At the optB88-vdW level, AuNa$_4$Br$_2$Cl (#10) shows a hole effective mass (harmonic mean over directions) of 0.804 mₑ.
At the PBEsol level, Sn$_2$BiScPb$_2$O$_9$ (#65) (remark: doubtful) shows a hole effective mass (harmonic mean over directions) of 1.454 mₑ.